Computed values

r2SCAN+U predicts that orthorhombic thulium orthoferrite (TmFeO3) (Pnma) has an elastic stiffness C11 of 367 GPa, an elastic stiffness C12 of 153 GPa, an elastic stiffness C13 of 149 GPa, an elastic stiffness C22 of 274 GPa, an elastic stiffness C23 of 128 GPa and an elastic stiffness C33 of 320 GPa.
r²SCAN predicts that tetragonal intermetallic PtAgIn4 (P4/mmm) has an electron occupation of the 5p subshell per indium atom of 2.0 and a normalized first moment of the occupied In 5p projected density of states about E_F of -3.37 eV.
r²SCAN predicts that hexagonal PbRbIO6 (P6322) has a Froehlich coupling parameter of the electron polaron of 2.68, a stabilisation energy of the electron polaron of 121 meV, a polaron effective mass m*_p (electron) of 0.97 m₀ and an effective LO phonon energy ħω_LO of 45 meV.
r²SCAN gives tetragonal intermetallic Ni3Pt5 (P4/mmm) a modulus of rigidity of 98.5 GPa, an elastic modulus of 260 GPa, a lateral contraction ratio ν of 0.32, a D_calc of 17.5 g/cm3, a bulk modulus of elasticity of 242 GPa and a Ranganathan–Ostoja-Starzewski anisotropy index of 0.44.
AM05 gives orthorhombic Lu2SSe2 (Immm) (+1% axial strain in the [001] direction) a reciprocal of the direction-averaged inverse hole effective mass of 0.332 m₀.
r2SCAN+U predicts that tetragonal Mn2K3Br2F5 (I4/mmm) has a m_e* of 0.48 m₀.
r2SCAN+rVV10 predicts that NaTlPbCl6 (P-31c) has a hole eff. mass (ab plane) of 5.4 m₀ and a hole effective mass along the c axis of 9.6 m₀.
PBE0 predicts that O on N's site next to interstitial O in beta-Si3N4 (P63/m) has a (0/−) charge transition level above the VBM of 1.68 eV and a (−/3−) charge transition level above the VBM of 5.94 eV.
r2SCAN+U+rVV10 predicts that Cu4Ge3SiO12 (Pmm2) has a V_zz at the Si nucleus of -2.32 ×10²¹ V/m² and an EFG asymmetry (Si) of 0.91.
r²SCAN predicts that hexagonal intermetallic LaRhPb (P-62m) has an electron occupation of the 5d subshell per lanthanum atom of 2.1, a normalized first moment of the occupied La 5d projected density of states about E_F of -2.11 eV, an electron occupation of the 4f subshell per lanthanum atom of 0.2, a normalized first moment of the occupied La 4f projected density of states about E_F of -1.45 eV, an electron occupation of the 4d subshell per rhodium atom of 8.4 and a normalized first moment of the occupied Rh 4d projected density of states about E_F of -2.03 eV.
r2SCAN + spin-orbit coupling gives HfTi2Pd4As4 (Pm) (remark: The undoped crystal's own electrons and holes change the coefficient by 10 μV/K or more up to 10²⁰ per cm³ at 300 K, up to 10²¹ at 600 K and up to 10²¹ at 900 K, and the second set's often at heavier doping and lower temperature too. Those values, of which some even have their sign reversed, hang on the overlap, and on giving electrons and holes the same relaxation time. r2SCAN can close a real gap. HSE06 gives these bands no gap) an electrical conductivity per relaxation time σ/τ of the undoped material at room temperature of 14 ×10¹⁸ per Ω m s, an electrical conductivity per relaxation time σ/τ of the undoped material at 600 K of 18 ×10¹⁸ per Ω m s and an electrical conductivity per relaxation time σ/τ of the undoped material at 900 K of 22 ×10¹⁸ per Ω m s.
r²SCAN gives tetragonal intermetallic Sr5Mg4Ag (P4/mmm) a first-neighbor distance r(Sr–Ag) of 3.44 Å and a first-neighbor distance r(Sr–Mg) of 3.60 Å.
r²SCAN gives tetragonal intermetallic Rh4CuAl5 (P4/mmm) a color coordinate L* of 77, a color coordinate a* of 0.00, a CIELAB b* of 8 and a CIE 1976 a,b chroma of 8.
HSE gives rhombohedral ordered Al0.5Ga0.5F3 (R-3) a calculated minimum direct band gap of 8.639 eV.
r2SCAN with HSE06 band edges predicts that a H interstitial in monoclinic francium zirconium tungsten oxide (Fr2ZrW3O12) (C2) (remark: further charges may be stable) has an emission FWHM at room temperature for hole capture in charge state 0 of 0.63 eV.
r²SCAN gives triclinic InPO4·H2O (P-1) an ω_max of 3439 cm-1, a highest long-wavelength LO phonon frequency ω_LO of 3439 cm-1, an arithmetic mean of the phonon frequencies of 734 cm-1, a Debye temperature from the mean lattice vibrational frequency of 1407 K, a largest phonon DOS gap of 1683 cm-1 and a zero-point energy of 136.4 meV atom⁻¹.
DD-r2SCANH with spin-orbit coupling predicts that In5As3S3 (Cm) has a calculated band gap of 1.7 eV.
r²SCAN gives trigonal intermetallic Mg3Cu8In (P3m1) a color coordinate L* of 86, a color coordinate a* of 1, a CIELAB b* of 3 and a CIE 1976 a,b chroma of 4.
r²SCAN predicts that the (10-1) surface of monoclinic barium zinc oxide (Ba2ZnO3) (C2/c) has a surface energy σ of 0.6 J/m^2.
r²SCAN gives rhombohedral Fe6C3N2 (R-3m) (under an applied pressure of 6 GPa) a volume of 9 Å³ per atom.
r²SCAN predicts that triclinic AgPdI3O9 (P-1) has a hole mass 14° off [1−1−1] of 6.8 m₀, a hole mass 20° off [1−11] of 12 m₀ and a hole mass 15° off [110] of 35 m₀.
r²SCAN predicts that monoclinic silver fluoride (Ag3F8) (P21/c) has an isochoric specific heat capacity (298 K) of 0.492 J g⁻¹ K⁻¹.
r²SCAN gives tetragonal lithium palladium antimonide (Li3Pd4Sb) (I4/mmm) a mean imaginary part of the interband dielectric function from 800 to 2500 nm of 28.
r²SCAN predicts that chalcopyrite CuTlSe2 has an interband part of Im ε(ω) at a photon energy of 0.5 eV of 8.8, an interband part of Im ε(ω) at a photon energy of 0.75 eV of 12, an interband part of Im ε(ω) at a photon energy of 1 eV of 21, an interband part of Im ε(ω) at a photon energy of 1.25 eV of 17, an interband part of Im ε(ω) at a photon energy of 1.5 eV of 12 and an interband part of Im ε(ω) at a photon energy of 2 eV of 8.1.
r2SCAN with HSE06 band edges gives O on As's site in ZnSiAsP (I212121) a ZPL energy for electron capture by the 0 charge state of 0.97 eV, a relaxation energy E_rel (electron capture, initial charge 0) of 0.74 eV, a mean phonon energy E_ph for capture of an electron by the 0 charge state of 25 meV, a lower bound on the Huang–Rhys factor S for electron capture in charge state 0 of 29.8 and a classical NMP barrier (e⁻ capture, initial charge state 0) of 0.02 eV.
r²SCAN gives monoclinic AgHfB2O6 (C2/c) a Néel transition temperature of 27 K, a mean-field ordering temperature of 90 K, a T_CW of -85 K, a magnon band width of 48 meV, a maximum magnon velocity v_max of 21 km/s and a minimum spin-wave velocity of 5.6 km/s.
r2SCAN+U gives triclinic strontium vanadium oxide (SrV13O18) (P1) a first-neighbor distance r(V–O) of 1.95 Å and a first-neighbor distance r(Sr–O) of 2.83 Å.
r²SCAN gives orthorhombic sodium silver selenide (NaAgSe) (Pnma) a V_zz at the Se nucleus of 13.3 ×10²¹ V/m² and an EFG asymmetry (Se) of 0.68.
r²SCAN predicts that monoclinic ordered Sn0.25Ge0.75O2 (P2/m) has a formation energy of -1.8 eV atom⁻¹.
r²SCAN gives monoclinic scandium selenide (Sc6Se5) (C2/m) a modulus of rigidity of 38.0 GPa, an elastic modulus of 98.0 GPa, a lateral contraction ratio ν of 0.29, a D_calc of 4.72 g/cm3, a bulk modulus of elasticity of 77.8 GPa and a Ranganathan–Ostoja-Starzewski anisotropy index of 0.99.
r2SCAN+rVV10 predicts that F-43m AlSb(110) on P42/mnm SnO2(110) has an ideal work of separation of 1.27 J/m^2, a shortest interfacial contact distance of 1.78 Å and an interface dipole potential step ΔV of -1.47 eV.
r2SCAN+U shifted to the HSE06 gap predicts that tetragonal barium cerium molybdenum oxide (Ba2CeMoO6) (I4/m) has a calculated onset energy in excess of the band gap E_g of 0.18 eV, a photon energy at which the direct absorption coefficient reaches 10 μm⁻¹ of 1.57 eV, a direct optical absorption coefficient α at λ = 589 nm of 5.6 per μm and a maximum theoretical PV efficiency for a 0.5-micrometer-thick absorber (direct absorption only) of 20.9 %.